Computed values

At the DFT-r2SCAN level, Na4Mn3PaSe8 (R-3m) shows a formation energy of -1.25 eV/atom.
At the rVV10 level, Zn$_3$Se$_2$Te (P3m1) (remark: doubtful: it includes the strain energy of another functional's geometry) shows a formation energy of -0.56 eV/atom.
At the HSEsol level, the yttrium gold germanide YAuGe (P6$_3$mc) shows a formation energy of -0.96 eV/atom.
At the DFT-r2SCAN level, the lanthanum germanide LaGe$_3$ (R$\bar{3}$m) shows a formation energy of -0.47 eV/atom.